Computed values

Mg2InO5B [P2/m], temperature: 300 by r²SCAN → lattice thermal conductivity along c at 300 K by the Boltzmann equation in r2SCAN 10.56 W/(m K)
ZnMg4SeS4 [R3m], temperature: 300, grain: 20 by r²SCAN → lattice thermal conductivity along c at 300 K by the Boltzmann equation in r2SCAN 7.05 W/(m K)